LaCuOS (P4/nmm) / PBEsol / cell volume (8 atoms) 129.7 Å³